Calculated properties

ZnNiP2O7 (P-1) by r2SCAN+U -> formation energy relative to the convex hull 13 meV atom⁻¹, density 4.24 g/cm3
K3LaBi2Te6 (C2/m, monoclinic) by r2SCAN+rVV10 -> formation energy relative to the convex hull 7 meV atom⁻¹, energy of cohesion 3.32 eV per atom, density 5.37 g/cm3, formation energy with SOC -1.014 eV per atom
K3CmSi2O7 (P63/mmc, hexagonal) by DFT-r2SCAN -> formation energy relative to the convex hull 9 meV atom⁻¹, energy of cohesion 5.59 eV per atom, density 4.14 g/cm3, net magnetic moment 7 μB per formula unit, formation energy with SOC -2.845 eV per atom
AuRhBr4 (C2/c, monoclinic) by r2SCAN+rVV10 -> formation energy relative to the convex hull 78 meV atom⁻¹, energy of cohesion 2.93 eV per atom, density 5.61 g/cm3, formation energy with SOC -0.321 eV per atom
Tl4WF7 (C2/m) by r2SCAN+U -> formation energy relative to the convex hull 60 meV atom⁻¹, density 7.59 g/cm3
SrBi2Te4 (Cmcm, orthorhombic) by r2SCAN+rVV10 -> formation energy relative to the convex hull 74 meV atom⁻¹, energy of cohesion 3.14 eV per atom, density 6.75 g/cm3, formation energy with SOC -0.633 eV per atom
FeAl2S4 (Fd-3m, cubic) by DFT-r2SCAN -> formation energy relative to the convex hull 0.0 meV atom⁻¹, energy of cohesion 4.43 eV per atom, density 3.14 g/cm3
FeSc2NpO8 (Cmmm, orthorhombic) by r2SCAN+U -> formation energy relative to the convex hull 89 meV atom⁻¹, density 5.80 g/cm3, formation energy with SOC -3.002 eV per atom
Sn4OF6 (P212121, orthorhombic) by DFT-r2SCAN -> formation energy relative to the convex hull 0.0 meV atom⁻¹, energy of cohesion 4.15 eV per atom, density 4.67 g/cm3, formation energy with SOC -2.217 eV per atom
Ba3CoRu2O9 (P-3m1) by r2SCAN+U -> formation energy relative to the convex hull 10 meV atom⁻¹, density 6.93 g/cm3
Rb3Sc(AsO4)2 (P-3m1, trigonal) by DFT-r2SCAN -> formation energy relative to the convex hull 0.0 meV atom⁻¹, energy of cohesion 4.65 eV per atom, density 4.21 g/cm3
Pb3O2Br2 (Pnma, orthorhombic) by r2SCAN+rVV10 -> formation energy relative to the convex hull 0.0 meV atom⁻¹, energy of cohesion 3.83 eV per atom, density 7.68 g/cm3, formation energy with SOC -1.146 eV per atom [lab value: formation enthalpy = -738.06 kJ/mol, or -1.0928 eV/atom]